ZnGeAsP (Cc, monoclinic) was studied in r2SCAN, where its shear modulus equals 49 GPa and its Young's modulus equals 122 GPa.
VRuP$_2$ (Pmc2$_1$, orthorhombic) was studied in r2SCAN, where its shear modulus equals 113 GPa, its Young's modulus equals 280 GPa, its Poisson ratio equals 0.24, its density equals 6.60 g/cm³, its hydrostatic bulk modulus equals 175 GPa and its universal anisotropy index equals 0.36.
Within r2SCAN, Zr4As2O13 (C2) is found to have a shear modulus of 35 GPa and a Young's modulus of 89 GPa.
Within r2SCAN, ZrPdAgIn (F-43m) is found to have a shear modulus of 31.7 GPa, a Young's modulus of 88.1 GPa, a Poisson ratio of 0.39, a density of 9.45 g/cm³, a hydrostatic bulk modulus of 134 GPa and a universal anisotropy index of 7.2.
Within r2SCAN, Zr$_2$Pt$_4$AlSi$_3$ (P$\bar{4}$m2, tetragonal) is found to have a shear modulus of 70.7 GPa, a Young's modulus of 189 GPa, a Poisson ratio of 0.34, a density of 10.9 g/cm³, a hydrostatic bulk modulus of 191 GPa and a universal anisotropy index of 0.04.
Zr$_2$Ru$_3$Si$_4$ (C2/c, monoclinic) was studied in r2SCAN, where its shear modulus equals 110 GPa, its Young's modulus equals 281 GPa, its Poisson ratio equals 0.27, its density equals 7.44 g/cm³, its hydrostatic bulk modulus equals 207 GPa and its universal anisotropy index equals 0.05.
Within r2SCAN, La3B4 (Immm) is found to have a shear modulus of 32.2 GPa, a Young's modulus of 82.5 GPa, a Poisson ratio of 0.28, a density of 5.54 g/cm³, a hydrostatic bulk modulus of 57.3 GPa and a universal anisotropy index of 6.5.
Within r2SCAN+rVV10, thulium nitrate (P2$_1$/c, monoclinic) is found to have a shear modulus of 16.9 GPa, a Young's modulus of 42.6 GPa, a Poisson ratio of 0.26, a density of 3.86 g/cm³, a hydrostatic bulk modulus of 26.3 GPa and a universal anisotropy index of 1.7.
Within r2SCAN, CsCu$_4$S$_3$ (P4/mmm, tetragonal) is found to have a shear modulus of 23.4 GPa, a Young's modulus of 60.9 GPa, a Poisson ratio of 0.30, a density of 5.31 g/cm³, a hydrostatic bulk modulus of 50.5 GPa and a universal anisotropy index of 0.68.
HfTi$_3$ (P6$_3$/mmc, hexagonal) was studied in r2SCAN, where its shear modulus equals 53 GPa and its Young's modulus equals 137 GPa.
In the lab, CaCO3 (calcite, R-3c) shows a shear modulus of 32 GPa (isotropic polycrystal average), a Young's modulus of 84 GPa (polycrystal, quasi-isotropic average), a Poisson's ratio of 0.32 and a bulk modulus of 69 GPa (298 K). In the lab, CaCO3 (hexagonal) shows a density of 2.71 g/cm³ (single crystal). Within r2SCAN, monoclinic vaterite (calcium carbonate) (C2/c, monoclinic) is found to have a shear modulus of 25.5 GPa, a Young's modulus of 68.4 GPa, a Poisson ratio of 0.34, a density of 2.66 g/cm³, a hydrostatic bulk modulus of 66.7 GPa and a universal anisotropy index of 0.61.
Zr$_4$AlC$_2$ (Cmcm, orthorhombic) was studied in r2SCAN, where its shear modulus equals 100.1 GPa and its Young's modulus equals 246 GPa.
Within r2SCAN, PdPt6Sn (P4/mmm) is found to have a shear modulus of 49.9 GPa, a Young's modulus of 140 GPa, a Poisson ratio of 0.40, a density of 18.4 g/cm³, a hydrostatic bulk modulus of 236 GPa and a universal anisotropy index of 0.30.
Within r2SCAN+U, CaCu2(BO3)2 (I-42m) is found to have a shear modulus of 33.2 GPa and a Young's modulus of 88.9 GPa.
CuTi$_7$(CO$_3$)$_{16}$ (P$\bar{1}$, triclinic) was studied in r2SCAN, where its shear modulus equals 28 GPa and its Young's modulus equals 67 GPa.
Within r2SCAN+rVV10, Bi$_2$Hg$_3$TaF$_{12}$ (P$\bar{1}$, triclinic) is found to have a shear modulus of 10 GPa and a Young's modulus of 26 GPa.